Within DFT-r2SCAN, PtMnTi2 [Fm-3m, cubic] is found to have a sizes of spin moments (with spin-orbit coupling, Ti) of 0.73 μB, a sizes of spin moments (with spin-orbit coupling, Mn) of 2.87 μB, a sizes of spin moments (with spin-orbit coupling, Pt) of 0.19 μB and a net spin moment (with spin-orbit coupling) of 1.16 μB per formula unit.
Within r2SCAN+U, NiMg2SbO6 [P2_1/m, monoclinic] is found to have a sizes of spin moments (with spin-orbit coupling, Ni) of 1.11 μB and a net spin moment (with spin-orbit coupling) of 1.00 μB per formula unit.
Within r2SCAN+rVV10, Bi3Y8Sb3 [C2, monoclinic] is found to have a sizes of spin moments (with spin-orbit coupling, Y) of 0.33 μB and a net spin moment (with spin-orbit coupling) of 5.56 μB per formula unit.
MoPb2RbF8 [P2/m, monoclinic] was studied in r2SCAN+U, where its sizes of spin moments (with spin-orbit coupling, Mo) equals 1.77 μB.
Within r2SCAN+rVV10, Bi2Eu3Na3Sb [P-62m, hexagonal] is found to have a sizes of spin moments (with spin-orbit coupling, Eu) of 6.94 μB.
Within DFT-r2SCAN, PuAgS2 [P2_1/m, monoclinic] is found to have a sizes of spin moments (with spin-orbit coupling, Pu) of 4.54 μB.
Np2Ag3LiS6 [C2/m, monoclinic] was studied in DFT-r2SCAN, where its sizes of spin moments (with spin-orbit coupling, Np) equals 2.64 μB.
Within DFT-r2SCAN, IrPu3Rb2O12 [C2, monoclinic] is found to have a sizes of spin moments (with spin-orbit coupling, Ir) of 0.44 μB, a sizes of spin moments (with spin-orbit coupling, O) of 0.13 μB and a net spin moment (with spin-orbit coupling) of 4.75 μB per formula unit.
Within r2SCAN+rVV10, SnCeK2Te4 [P2/m, monoclinic] is found to have a sizes of spin moments (with spin-orbit coupling, Ce) of 0.74 μB and a net spin moment (with spin-orbit coupling) of 0.47 μB per formula unit.
MnLaOTe2 [C2/m, monoclinic] was studied in DFT-r2SCAN, where its sizes of spin moments (with spin-orbit coupling, Mn) equals 3.95 μB and its net spin moment (with spin-orbit coupling) equals 4.12 μB per formula unit.
TaTi5O12 [C2/m, monoclinic] was studied in DFT-r2SCAN, where its sizes of spin moments (with spin-orbit coupling, Ti) equals 0.15 μB and its net spin moment (with spin-orbit coupling) equals 0.98 μB per formula unit.
Within r2SCAN+U, NpMgNaCl6 [P-31c, trigonal] is found to have a sizes of spin moments (with spin-orbit coupling, Np) of 3.58 μB and a net spin moment (with spin-orbit coupling) of 3.88 μB per formula unit.
Ta4W3Fe [Pmmm] was studied in DFT-r2SCAN, where its sizes of spin moments (with spin-orbit coupling, Fe) equals 1.60 μB.
Within DFT-r2SCAN, HfMn3Pd12 [P4/mmm] is found to have a sizes of spin moments (with spin-orbit coupling, Mn) of 4.19 μB.
MnTlKCl4 [P2_1/m, monoclinic] was studied in r2SCAN+U+rVV10, where its sizes of spin moments (with spin-orbit coupling, Mn) equals 4.29 μB.
NpO2 [Fm-3m] was studied in DFT-r2SCAN, where its sizes of spin moments (with spin-orbit coupling, Np) equals 2.56 μB and its net spin moment (with spin-orbit coupling) equals 2.87 μB per formula unit.
Within r2SCAN+rVV10, Tl2YbP2S7 [C2/m] is found to have a sizes of spin moments (with spin-orbit coupling, Yb) of 0.61 μB.
Within r2SCAN+rVV10, RuTlCl6 [R-3m, rhombohedral] is found to have a sizes of spin moments (with spin-orbit coupling, Ru) of 1.69 μB.
SnAu2Gd2 [P4/mbm, tetragonal] was studied in DFT-r2SCAN, where its sizes of spin moments (with spin-orbit coupling, Gd) equals 7.06 μB.
Within DFT-r2SCAN, Tl2Pd4EuCa [P-6m2, hexagonal] is found to have a sizes of spin moments (with spin-orbit coupling, Eu) of 6.69 μB and a net spin moment (with spin-orbit coupling) of 7.01 μB per formula unit.
Within r2SCAN+U, In2FeSbO7 [Imma, orthorhombic] is found to have a sizes of spin moments (with spin-orbit coupling, Fe) of 4.01 μB.
Within r2SCAN+rVV10, Sc3I7Br [P3m1, trigonal] is found to have a sizes of spin moments (with spin-orbit coupling, Sc) of 0.23 μB and a net spin moment (with spin-orbit coupling) of 1.00 μB per formula unit.
Within DFT-r2SCAN, Fe5Ta [Cmmm, orthorhombic] is found to have a sizes of spin moments (with spin-orbit coupling, Ta) of 0.57 μB and a net spin moment (with spin-orbit coupling) of 10.79 μB per formula unit.
Co2RhIr2 [P-3m1] was studied in DFT-r2SCAN, where its sizes of spin moments (with spin-orbit coupling, Co) equals 2.01 μB, its sizes of spin moments (with spin-orbit coupling, Rh) equals 0.27 μB and its net spin moment (with spin-orbit coupling) equals 3.67 μB per formula unit.